Simulation summary

Formula & Space group & System & observed & Theory & Result \\
\hline
Ba₂CaZn₆ & P6/mmm, No. 191 & - & - & r²SCAN & V_zz(Ba) -7.02 ×10²¹ V/m²; electric field gradient asymmetry η at the barium nucleus 0.00; abs(C_Q) for Ba 40.1 MHz; highest-frequency Ba NQR line 20.0 MHz; V_zz(Ca) -0.22 ×10²¹ V/m²; electric field gradient asymmetry η at the calcium nucleus 0.00 \\
SrMg2Si2 & I4/mmm & - & - & r²SCAN & n(Si 3p) per atom summed over filled states 4.0; occupied Si 3p band centre relative to E_F -2.72 eV \\
BiTi₈O₇(010) (Cmmm) on RuAl₂(001) (Fddd) & - & - & - & r²SCAN+rVV10 & minimum distance across the interface d_min 2.39 Å; interfacial dipole energy -1.31 eV \\
CoZnIn & Pmmm, No. 47 & - & - & r²SCAN & stiffness matrix element C11 194 GPa; stiffness matrix element C12 52.1 GPa; stiffness matrix element C13 68.3 GPa; stiffness matrix element C22 153 GPa; stiffness matrix element C23 27.6 GPa; stiffness matrix element C33 213 GPa \\
Zr5Ti5Ge6 & Amm2 & As substituting for Ge (site 1 of 4), 1 in 12 & - & HISS & D(E) averaged from about 0.4 eV below to about 0.4 eV above E_F 0.380 states/eV per atom \\
BaSrGa₂Se₅ & Pbca, No. 61 & - & - & r²SCAN+rVV10 & crystallographic density D_x 5.11 g/cm^3; energy above the convex hull of competing phases 16 meV per atom; cohesive energy per atom 4.14 eV per atom \\
zinc-blende MgSe & - & under biaxial strain of +0.75% in the (111) plane & unstrained MgSe (zinc blende, F-43m): band gap = 4.05 eV (300 K) & HSE & calculated E_g^dir 3.542 eV; strain-induced change in total energy 0.786 meV per atom; mean in-plane normal stress in the tension-positive convention 0.677 GPa \\
C₁₀H₈Br₄Cu₂S₈ & P2₁/c, No. 14 & - & - & r²SCAN+rVV10 & unscreened plasma frequency 0.54 eV; rms Fermi velocity ⟨v_F²⟩^(1/2) 1.09 ×10⁵ m/s; ρ_0 × λ 244 ×10⁻¹⁶ Ω m²; minimum plasma frequency 0.33 eV; maximum plasma frequency 0.78 eV; ρ × λ (best axis) 129 ×10⁻¹⁶ Ω m² \\
B2AsN & P-4m2 & +1.5% biaxial strain in the (001) plane, other dimensions held & - & rev-vdW-DF2 & lowest optical-branch frequency at the BZ center (negative for an imaginary mode) 304.9 cm-1 \\
Hf₇TiO₁₆ & P1, No. 1 & - & - & r²SCAN & optical dielectric constant calculated with r2SCAN 4.94 \\
NASICON-type TlTi₂(PO₄)₃ & - & - & - & r²SCAN & V_zz(P) -0.71 ×10²¹ V/m²; electric field gradient asymmetry η at the phosphorus nucleus 0.73 \\
Na₂AlGaS₄ & I4̄, No. 82 & - & - & LDA & lowest optical-branch frequency at the BZ center (negative for an imaginary mode) 93.07 cm-1; average high-frequency dielectric constant 4.570; long-wavelength index of refraction (isotropic average) 2.138; Δn (n_e − n_o) -0.007 \\